Computed values

PET-OMAD-S (machine-learned potential) run on rhombohedral AlB₃P₂As₂ (space group R3m) finished: unit cell volume (hexagonal axes) = 350.9 Å³, number of formula units Z = 3
LDA run on trigonal MgCdZnO₃ (space group P3m1) finished: cell volume = 62.82 Å³, number of atoms in the cell = 6
PET-OMat-S+D3(BJ) (machine-learned potential) run on NiLi2Mn2O6 (space group R3) finished: volume of the unit cell (hexagonal axes, Z = 3) = 314.2 Å³, volume per atom = 9.520 Å³
LDA+U run on trigonal Cu₂InAlS₄ (space group P3̄m1) finished: volume of the unit cell (8 atoms) = 160.8 Å³
r2SCAN run on orthorhombic SrNiSn₂ (space group Cmcm) finished: unit cell volume (Z = 4) = 389.6 Å³, volume per atom = 24.35 Å³
r2SCAN run on orthorhombic WRuCu₂ (space group Amm2) finished: unit cell volume (16 atoms) = 210.6 Å³
PBEsol run on KTaF6 (space group R-3m) finished: volume of the unit cell (hexagonal axes, 24 atoms) = 387.2 Å³
r2SCAN+rVV10 run on triclinic Ba₈Pd₂As (space group P1̄) finished: conventional cell volume = 480.0 Å³, number of formula units Z = 1
r2SCAN run on La2PtSe (space group R-3m) finished: unit cell volume (hexagonal axes) = 343.9 Å³, number of formula units Z = 3, volume per atom = 28.66 Å³
r2SCAN0 run on monoclinic K₂LaBiS₄ (space group P2/m) finished: unit cell volume (8 atoms) = 223.8 Å³
HSEsol run on hexagonal Mo₅Ge₃ (space group P6₃/mcm) finished: unit-cell volume = 236.3 Å³, number of formula units Z = 2
r2SCAN+rVV10 run on monoclinic ZnSbCl₇ (space group P2₁/c) finished: unit cell volume = 949.3 Å³, number of atoms in the cell = 36